Crystal & Space group & Case & Method & Result \\
\hline
Pb7SeBr12 & #148 & - & the Bethe-Salpeter equation (on r2SCAN's bands) & Bethe-Salpeter binding energy Eb of the first singlet exciton 0.218 eV; oscillator strength f of the lowest-energy bright exciton, maximized over light polarization 1.3 per nm³; total oscillator strength of the first bright excitonic transition 0.45 per nm³; E(first non-dark singlet) − E(S1) 0.000 meV; first bright exciton energy above S1 0.000 meV \\
Sc2GeO5 & #15 & gap: G0W0 & the Bethe-Salpeter equation (on r2SCAN's bands) & Bethe-Salpeter binding energy Eb of the first singlet exciton 1.160 eV; first bright exciton energy above S1 0.000 meV; E(first non-dark singlet) − E(S1) 0.000 meV; total oscillator strength of the first bright excitonic transition 0.49 per nm³; oscillator strength f of the lowest-energy bright exciton, maximized over light polarization 1.5 per nm³; ΔEST 87.0 meV \\